Simulation summary

* Cu$_2$MnCl$_4$ [Cmmm]: r2SCAN+U shifted to the HSE06 gap optical absorption edge at 1 μm⁻¹ (direct transitions only) 3.45 eV, calculated onset–gap separation (E$_{onset}$ − E$_{gap}$) 0.16 eV, optical absorption edge at 10 μm⁻¹ (direct transitions only) 4.23 eV, direct contribution to the absorption coefficient at 589 nm 0.00 per μm, ideal solar cell efficiency for a 0.5 μm thick absorber with direct absorption only 1.4 %
* ScCr2VO6 [R3]: r2SCAN+U shifted to the HSE06 gap optical absorption edge at 1 μm⁻¹ (direct transitions only) 3.12 eV, calculated onset–gap separation (E$_{onset}$ − E$_{gap}$) 0.01 eV, optical absorption edge at 10 μm⁻¹ (direct transitions only) 3.97 eV, direct contribution to the absorption coefficient at 589 nm 0.00 per μm, ideal solar cell efficiency for a 0.5 μm thick absorber with direct absorption only 2.2 %
* CaAg$_2$(CO$_3$)$_2$ [R-3]: r2SCAN shifted to the HSE06 gap optical absorption edge at 1 μm⁻¹ (direct transitions only) 4.45 eV, calculated onset–gap separation (E$_{onset}$ − E$_{gap}$) 1.16 eV, optical absorption edge at 10 μm⁻¹ (direct transitions only) 6.39 eV, direct contribution to the absorption coefficient at 589 nm 0.00 per μm, ideal solar cell efficiency for a 0.5 μm thick absorber with direct absorption only 0.0 %
* BaBe$_2$MnCl$_8$ [R-3]: r2SCAN+U shifted to the HSE06 gap optical absorption edge at 1 μm⁻¹ (direct transitions only) 6.10 eV, calculated onset–gap separation (E$_{onset}$ − E$_{gap}$) 0.50 eV, optical absorption edge at 10 μm⁻¹ (direct transitions only) 6.59 eV, direct contribution to the absorption coefficient at 589 nm 0.00 per μm, ideal solar cell efficiency for a 0.5 μm thick absorber with direct absorption only 0.0 %
* Co$_4$B$_2$S$_6$O$_{25}$ [P-1]: r2SCAN+U shifted to the HSE06 gap optical absorption edge at 1 μm⁻¹ (direct transitions only) 5.14 eV, calculated onset–gap separation (E$_{onset}$ − E$_{gap}$) 0.32 eV, optical absorption edge at 10 μm⁻¹ (direct transitions only) 6.97 eV, direct contribution to the absorption coefficient at 589 nm 0.00 per μm, ideal solar cell efficiency for a 0.5 μm thick absorber with direct absorption only 0.0 %
* GeCPH$_6$Cl$_3$ [P1]: r2SCAN+rVV10 shifted to the HSE06 gap optical absorption edge at 1 μm⁻¹ (direct transitions only) 4.05 eV, calculated onset–gap separation (E$_{onset}$ − E$_{gap}$) 0.06 eV, optical absorption edge at 10 μm⁻¹ (direct transitions only) 4.27 eV, direct contribution to the absorption coefficient at 589 nm 0.00 per μm, ideal solar cell efficiency for a 0.5 μm thick absorber with direct absorption only 0.0 %
* UO$_2$Br$_2$·3H$_2$O [P2$_1$/c]: r2SCAN+rVV10 shifted to the HSE06 gap optical absorption edge at 1 μm⁻¹ (direct transitions only) 3.37 eV, calculated onset–gap separation (E$_{onset}$ − E$_{gap}$) 0.01 eV, optical absorption edge at 10 μm⁻¹ (direct transitions only) 3.50 eV, direct contribution to the absorption coefficient at 589 nm 0.00 per μm, ideal solar cell efficiency for a 0.5 μm thick absorber with direct absorption only 1.8 %
* C$_{14}$H$_{10}$O$_6$S [P2$_1$/m]: r2SCAN+rVV10 shifted to the HSE06 gap optical absorption edge at 1 μm⁻¹ (direct transitions only) 4.04 eV, calculated onset–gap separation (E$_{onset}$ − E$_{gap}$) 0.17 eV, optical absorption edge at 10 μm⁻¹ (direct transitions only) 4.18 eV, direct contribution to the absorption coefficient at 589 nm 0.00 per μm, ideal solar cell efficiency for a 0.5 μm thick absorber with direct absorption only 0.0 %
* KNaUF$_6$ [P-3]: r2SCAN+U shifted to the HSE06 gap optical absorption edge at 1 μm⁻¹ (direct transitions only) 4.54 eV, calculated onset–gap separation (E$_{onset}$ − E$_{gap}$) 0.84 eV, optical absorption edge at 10 μm⁻¹ (direct transitions only) 6.97 eV, direct contribution to the absorption coefficient at 589 nm 0.00 per μm, ideal solar cell efficiency for a 0.5 μm thick absorber with direct absorption only 0.0 %
* Gd(NO$_3$)$_3$ [P2$_1$/c]: r2SCAN+rVV10 shifted to the HSE06 gap optical absorption edge at 1 μm⁻¹ (direct transitions only) 5.52 eV, calculated onset–gap separation (E$_{onset}$ − E$_{gap}$) 0.18 eV, optical absorption edge at 10 μm⁻¹ (direct transitions only) 6.20 eV, direct contribution to the absorption coefficient at 589 nm 0.00 per μm, ideal solar cell efficiency for a 0.5 μm thick absorber with direct absorption only 0.0 %
* Sr$_2$(HF$_2$)(PF$_6$)F$_2$ [P-1]: r2SCAN shifted to the HSE06 gap optical absorption edge at 1 μm⁻¹ (direct transitions only) 9.11 eV, calculated onset–gap separation (E$_{onset}$ − E$_{gap}$) 0.16 eV, optical absorption edge at 10 μm⁻¹ (direct transitions only) 11.08 eV, direct contribution to the absorption coefficient at 589 nm 0.00 per μm, ideal solar cell efficiency for a 0.5 μm thick absorber with direct absorption only 0.0 %
* C$_4$H$_8$Cl$_2$O [C2/c]: r2SCAN+rVV10 shifted to the HSE06 gap optical absorption edge at 1 μm⁻¹ (direct transitions only) 6.21 eV, calculated onset–gap separation (E$_{onset}$ − E$_{gap}$) 0.71 eV, optical absorption edge at 10 μm⁻¹ (direct transitions only) 7.35 eV, direct contribution to the absorption coefficient at 589 nm 0.00 per μm, ideal solar cell efficiency for a 0.5 μm thick absorber with direct absorption only 0.0 %
* Cs2LiAlCl6 [P-3m1]: r2SCAN+rVV10 shifted to the HSE06 gap optical absorption edge at 1 μm⁻¹ (direct transitions only) 6.57 eV, calculated onset–gap separation (E$_{onset}$ − E$_{gap}$) 0.34 eV, optical absorption edge at 10 μm⁻¹ (direct transitions only) 7.29 eV, direct contribution to the absorption coefficient at 589 nm 0.00 per μm, ideal solar cell efficiency for a 0.5 μm thick absorber with direct absorption only 0.0 %
* Cs$_4$PmAc$_3$S$_8$ [R-3m]: r2SCAN+rVV10 shifted to the HSE06 gap (remark: 4f levels left out) optical absorption edge at 1 μm⁻¹ (direct transitions only) 3.48 eV, calculated onset–gap separation (E$_{onset}$ − E$_{gap}$) 0.09 eV, optical absorption edge at 10 μm⁻¹ (direct transitions only) 3.79 eV, direct contribution to the absorption coefficient at 589 nm 0.00 per μm, ideal solar cell efficiency for a 0.5 μm thick absorber with direct absorption only 1.3 %
* RbLiSO$_3$·2H$_2$O [Cm]: r2SCAN shifted to the HSE06 gap optical absorption edge at 1 μm⁻¹ (direct transitions only) 6.67 eV, calculated onset–gap separation (E$_{onset}$ − E$_{gap}$) 0.49 eV, optical absorption edge at 10 μm⁻¹ (direct transitions only) 6.74 eV, direct contribution to the absorption coefficient at 589 nm 0.00 per μm, ideal solar cell efficiency for a 0.5 μm thick absorber with direct absorption only 0.0 %
* BaSrNBr [R3m]: r2SCAN+rVV10 shifted to the HSE06 gap optical absorption edge at 1 μm⁻¹ (direct transitions only) 2.82 eV, calculated onset–gap separation (E$_{onset}$ − E$_{gap}$) 0.11 eV, optical absorption edge at 10 μm⁻¹ (direct transitions only) 3.42 eV, direct contribution to the absorption coefficient at 589 nm 0.00 per μm, ideal solar cell efficiency for a 0.5 μm thick absorber with direct absorption only 6.4 %
* Cs$_3$Cd$_2$Br$_5$Cl$_2$ [I4/mmm]: r2SCAN+rVV10 shifted to the HSE06 gap optical absorption edge at 1 μm⁻¹ (direct transitions only) 3.23 eV, calculated onset–gap separation (E$_{onset}$ − E$_{gap}$) 0.44 eV, optical absorption edge at 10 μm⁻¹ (direct transitions only) 4.98 eV, direct contribution to the absorption coefficient at 589 nm 0.00 per μm, ideal solar cell efficiency for a 0.5 μm thick absorber with direct absorption only 2.2 %
* Ba$_3$CoMn$_2$O$_9$ [C2/m]: r2SCAN+U shifted to the HSE06 gap optical absorption edge at 1 μm⁻¹ (direct transitions only) 3.10 eV, calculated onset–gap separation (E$_{onset}$ − E$_{gap}$) 0.31 eV, optical absorption edge at 10 μm⁻¹ (direct transitions only) 3.78 eV, direct contribution to the absorption coefficient at 589 nm 0.00 per μm, ideal solar cell efficiency for a 0.5 μm thick absorber with direct absorption only 3.9 %
* AgSnVO$_5$ [C2/c]: r2SCAN shifted to the HSE06 gap optical absorption edge at 1 μm⁻¹ (direct transitions only) 3.28 eV, calculated onset–gap separation (E$_{onset}$ − E$_{gap}$) 0.48 eV, optical absorption edge at 10 μm⁻¹ (direct transitions only) 3.70 eV, direct contribution to the absorption coefficient at 589 nm 0.00 per μm, ideal solar cell efficiency for a 0.5 μm thick absorber with direct absorption only 2.7 %
* NdC6N9 [Cmcm]: r2SCAN shifted to the HSE06 gap (remark: 4f levels left out) optical absorption edge at 1 μm⁻¹ (direct transitions only) 5.22 eV, calculated onset–gap separation (E$_{onset}$ − E$_{gap}$) 0.37 eV, optical absorption edge at 10 μm⁻¹ (direct transitions only) 5.51 eV, direct contribution to the absorption coefficient at 589 nm 0.00 per μm, ideal solar cell efficiency for a 0.5 μm thick absorber with direct absorption only 0.0 %
* Gd$_2$GeO$_5$ [C2/c]: r2SCAN shifted to the HSE06 gap optical absorption edge at 1 μm⁻¹ (direct transitions only) 5.93 eV, calculated onset–gap separation (E$_{onset}$ − E$_{gap}$) 0.25 eV, optical absorption edge at 10 μm⁻¹ (direct transitions only) 6.33 eV, direct contribution to the absorption coefficient at 589 nm 0.00 per μm, ideal solar cell efficiency for a 0.5 μm thick absorber with direct absorption only 0.0 %
* KCoRhF6 [P312]: r2SCAN+U shifted to the HSE06 gap optical absorption edge at 1 μm⁻¹ (direct transitions only) 4.35 eV, calculated onset–gap separation (E$_{onset}$ − E$_{gap}$) 0.09 eV, optical absorption edge at 10 μm⁻¹ (direct transitions only) 5.88 eV, direct contribution to the absorption coefficient at 589 nm 0.00 per μm, ideal solar cell efficiency for a 0.5 μm thick absorber with direct absorption only 0.0 %
* Na$_2$TlLaBr$_6$ [R3]: r2SCAN+rVV10 shifted to the HSE06 gap optical absorption edge at 1 μm⁻¹ (direct transitions only) 4.97 eV, calculated onset–gap separation (E$_{onset}$ − E$_{gap}$) 0.13 eV, optical absorption edge at 10 μm⁻¹ (direct transitions only) 5.57 eV, direct contribution to the absorption coefficient at 589 nm 0.00 per μm, ideal solar cell efficiency for a 0.5 μm thick absorber with direct absorption only 0.0 %
* C$_{22}$H$_{36}$N$_4$O$_{12}$ [P-1]: r2SCAN+rVV10 shifted to the HSE06 gap optical absorption edge at 1 μm⁻¹ (direct transitions only) 4.60 eV, calculated onset–gap separation (E$_{onset}$ − E$_{gap}$) 0.36 eV, optical absorption edge at 10 μm⁻¹ (direct transitions only) 5.23 eV, direct contribution to the absorption coefficient at 589 nm 0.00 per μm, ideal solar cell efficiency for a 0.5 μm thick absorber with direct absorption only 0.0 %